Computed values

r2SCAN gives ZrNiPtZn (space group I-4m2) an interband ε2 (0.5 eV) of 61, an interband ε2 (0.75 eV) of 46, an interband ε2 (1 eV) of 32, an interband ε2 (1.25 eV) of 24, an interband ε2 (1.5 eV) of 27 and an interband ε2 (2 eV) of 25.

HSE06 predicts that La3PSe2 (space group C2/m) has a computed band gap of 0.00 eV.

r2SCAN predicts that orthorhombic Al3CuPtNi (space group Pmm2, orthorhombic) (at a pressure of 2.5 GPa) has a density of states within about 0.2 eV of the Fermi level of 0.403 states/eV per atom.

r²SCAN+rVV10 gives monoclinic PaY2Cs2S6 (space group C2/m, monoclinic) an electron density of states mass of 1.5 m_e, an effective density of conduction states at 300 K of 4.8e+19 per cm³, a distance to the next conduction band of its spin of 0.08 eV, a distance to the conduction bottom of the other spin of 0.09 eV, a hole density of states mass of 11 m_e and an effective density of valence states at 300 K of 9.3e+20 per cm³.